formula  symmetry  system  functional  remark  result
Ca3Al3TaSi2O14  P321  -  r²SCAN  -  refractive index for light polarized perpendicular to the c axis 1.744; nc 1.782
SnAl4Ru5  P4/mmm  -  r²SCAN  metallic, and in good metals electrons carry most of the heat  Pugh's ductility index (B/G) 1.91; longitudinal elastic wave velocity (vl) 6.51 km s⁻¹; shear sound velocity 3.61 km s⁻¹; average sound velocity 4.02 km s⁻¹; θD 499 K; minimal lattice thermal conductivity (k_min) 1.3 W/(m K)
W3RuK2O12  R-3m  -  r2SCAN shifted to the HSE06 gap  -  ordinary refractive index at 589 nm 2.33; RI at 589 nm (along c) 2.56
potassium hexafluorotantalate(V)  Fm-3m  -  GGA-PBEsol  -  mean high-frequency relative permittivity 1.742; direction-averaged n(0) 1.320; signed birefringence (nε − nω) 0.000
GaZn2Sc2  Cmmm  -  r²SCAN  -  V/N 17.7 A^3/atom
Sn3La5O  P6_3/mcm  -  r²SCAN  -  La 5d contribution to N(EF) in states per eV per La atom 0.69; La 4f contribution to N(EF) in states per eV per La atom 0.051; Sn 5s contribution to N(EF) in states per eV per Sn atom 0.005; Sn 5p contribution to N(EF) in states per eV per Sn atom 0.095; O 2p contribution to N(EF) in states per eV per O atom 0.029
Nb2GdO6  P-1  -  r²SCAN  -  stiffness matrix element C44 60.3 GPa; stiffness matrix element C55 51.3 GPa; stiffness matrix element C66 78.1 GPa; stiffness matrix element C14 3.1 GPa; stiffness matrix element C15 -14.4 GPa; stiffness matrix element C16 18.8 GPa
TiBi3SbO9  P2_1  -  r²SCAN  without LO-TO splitting  highest Γ-point phonon frequency 838 cm^-1
Ga3V2Ti3  Immm  -  r2SCAN + spin-orbit coupling  -  orbital moment per V atom (M ∥ c) -0.016 μ_B; V orbital magnetic moment (spin quantization axis along a) -0.017 μ_B
Zr5Fe3  P4/mmm  -  r²SCAN  -  Zr 4d contribution to N(EF) in states per eV per Zr atom 0.80; Fe 3d contribution to N(EF) in states per eV per Fe atom 0.99
BiSrBa2O6  P2_1/c  -  r²SCAN  -  root mean square displacement (RMSD) of Bi along the crystallographic a axis at 298 K 0.077 Å; rms displacement of Bi along the b axis at 298 K 0.074 Å; square root of the c-axis mean-square displacement (MSD) of Bi at 298 K 0.075 Å; root mean square displacement (RMSD) of O along the crystallographic a axis at 298 K 0.121 Å; rms displacement of O along the b axis at 298 K 0.126 Å; square root of the c-axis mean-square displacement (MSD) of O at 298 K 0.124 Å
P42/mnm GeO2(110) on P-4m2 InGaP2(100) [zincblende (110)]  -  -  r2SCAN+rVV10  -  separation work 0.755 J/m2; shortest distance across the interface 1.69 Å; interfacial dipole energy 2.03 eV
ZrRu2Si2  I4/mmm  -  r²SCAN  -  Im ε_inter at ħω = 0.5 eV 29; Im ε_inter at ħω = 0.75 eV 31; Im ε_inter at ħω = 1 eV 27; Im ε_inter at ħω = 1.25 eV 14; Im ε_inter at ħω = 1.5 eV 13; Im ε_inter at ħω = 2 eV 12
Zr6Ga3C2N  C2/m  -  r²SCAN  -  Im ε_inter at ħω = 0.5 eV 41; Im ε_inter at ħω = 0.75 eV 33; Im ε_inter at ħω = 1 eV 28; Im ε_inter at ħω = 1.25 eV 28; Im ε_inter at ħω = 1.5 eV 25; Im ε_inter at ħω = 2 eV 20
LaHfPt  P4/nmm  -  r²SCAN  -  V/N 25.4 A^3/atom
glassy O-La (40 at.% La, balance O)  -  B interstitial defect, mean over sites  HSE  this method missed its lab check; a learned potential made the glass  vertical CTL (+1 → +2) vs. VBM 1.54 eV; E_CBM − ε_vert(+1→+2) 3.27 eV